Within DFT-r2SCAN, Hf$_{8}$Co$_{4}$Cu$_{3}$Rh (I4/mmm) is found to have a volume of the unit cell of 521.7 Å³ and a number of formula units Z of 2.

Within r2SCAN+D4, P$_{2}$S$_{2}$F$_{3}$ (Cm) is found to have a cell volume V (28 atoms) of 540.1 Å³ and a volume per atom of 19.29 Å³.

Within DFT (LDA), CsN3 (P4/mmm) is found to have a unit cell volume of 82.48 Å³, a number of formula units Z of 1 and a volume per atom of 20.62 Å³.

Within vdW-DF-cx, Ir4HgGa3 (P4/mmm) is found to have a cell volume of 117.8 Å³ and a number of formula units Z of 1.

Within DFT-r2SCAN, hexagonal ZrO (P-62m) is found to have a unit cell volume (6 atoms) of 77.22 Å³.

Ta$_{2}$W$_{5}$Ni$_{2}$ (I4/mmm) was studied in DFT-r2SCAN, where its unit cell volume equals 272.9 Å³, its number of atoms in the cell equals 18 and its volume per atom equals 15.16 Å³.

Pb2SnTiO6 (R3m) was studied in DFT-r2SCAN, where its unit-cell volume (hexagonal axes, 30 atoms) equals 392.8 Å³.

Within rigid-ion Morse (force field), tetragonal ZrO$_{2}$ (remark: doubtful: this method may have relaxed the cell to another structure than the given one) is found to have a volume of the conventional unit cell of 66.03 Å³, a number of formula units Z of 2 and a volume per atom of 11.00 Å³.

CoIrAl2 (Pmma) was studied in PET-OMat-S (machine-learned potential), where its unit cell volume equals 105.6 Å³, its number of atoms in the cell equals 8 and its volume per atom equals 13.20 Å³.

MgSnTe (F-43m) was studied in DFT (LDA), where its unit cell volume (12 atoms) equals 364.0 Å³.

Within DFT-r2SCAN, CsCl-type LiAu is found to have a unit cell volume of 29.95 Å³ and a number of atoms in the cell of 2.

Within DFT-r2SCAN, InTi$_{7}$N$_{8}$ (Fm-3m) is found to have a unit cell volume (Z = 4) of 633.6 Å³ and a volume per atom of 9.900 Å³.

InGa$_{2}$B$_{2}$Bi$_{5}$ (R3m) was studied in DFT-r2SCAN, where its unit cell volume (hexagonal axes, 30 atoms) equals 860.3 Å³.

ZrAuIn (P6$_{3}$/mmc) was studied in DFT-PBEsol, where its cell volume V equals 119.8 Å³ and its number of formula units Z equals 2.

Within rev-vdW-DF2, orthorhombic SnSe (Pnma) is found to have a conventional cell volume of 218.4 Å³ and a number of formula units Z of 4.

Within DFT-r2SCAN, BPS$_{4}$ (I222) is found to have a unit-cell volume of 285.4 Å³ and a number of formula units Z of 2.

RbTlGa2Te3 (C2/m) was studied in r2SCAN+rVV10, where its volume of the unit cell (Z = 4) equals 984.8 Å³.

ZrNbN2 (Imma) was studied in MACE-MPA-0 (machine-learned potential), where its conventional cell volume (Z = 8) equals 371.8 Å³ and its volume per atom equals 11.62 Å³.

Mg$_{2}$Ga (Cmcm) was studied in DFT-r2SCAN, where its cell volume V equals 236.2 Å³, its number of formula units Z equals 4 and its volume per atom equals 19.68 Å³.

Ge3Si3N8 (P-6) was studied in MACE-MPA-0 (machine-learned potential), where its conventional cell volume equals 162.0 Å³ and its number of formula units Z equals 1.

hexagonal Ni$_{2}$In (P6$_{3}$/mmc) was studied in DFT-HSE06, where its volume of the unit cell equals 81.85 Å³, its number of atoms in the cell equals 6 and its volume per atom equals 13.64 Å³.

Ti3WO8 (Immm) was studied in PET-OMat-S (machine-learned potential), where its cell volume V (24 atoms) equals 266.8 Å³.

Within DFT-r2SCAN, Rb$_{3}$Ta$_{2}$As$_{4}$O$_{12}$I (P2$_{1}$/c) is found to have a conventional cell volume of 865.5 Å³, a number of formula units Z of 2 and a volume per atom of 19.67 Å³.

Mo (P6/mmm) was studied in spline MEAM (force field), where its cell volume (3 atoms) equals 47.88 Å³ and its volume per atom equals 15.96 Å³.

Bi$_{3}$SbTe$_{6}$ (Cm) was studied in rVV10, where its volume of the unit cell equals 722.4 Å³, its number of formula units Z equals 2 and its volume per atom equals 36.12 Å³.

Cu$_{2}$CdSiSe$_{2}$Te$_{2}$ (P1) was studied in DFT-PBEsol, where its volume of the conventional unit cell equals 196.5 Å³ and its number of atoms in the cell equals 8.

In2AlSbAs2 (I-4m2) was studied in DFT-PBE, where its cell volume V equals 353.7 Å³ and its number of formula units Z equals 2.

CoNi$_{5}$ (P-6m2) was studied in DFT-r2SCAN, where its unit cell volume (Z = 1) equals 63.40 Å³.

Within DFT-PBE, WBe2 (Fd-3m) is found to have a volume of the unit cell of 251.5 Å³, a number of formula units Z of 8 and a volume per atom of 10.48 Å³.

HfZr2NbN4 (P-6m2) was studied in MACE-MPA-0 (machine-learned potential), where its unit cell volume (8 atoms) equals 93.14 Å³ and its volume per atom equals 11.64 Å³.

Within SevenNet-l3i5 (machine-learned potential), Ba$_{2}$La$_{6}$Te$_{5}$S$_{3}$ (Imm2) is found to have a volume of the conventional unit cell of 1064 Å³ and a number of atoms in the cell of 32.

NaLi$_{2}$BiO$_{4}$ (Cmmm) was studied in DFT-PBEsol, where its unit cell volume equals 179.4 Å³ and its number of atoms in the cell equals 16.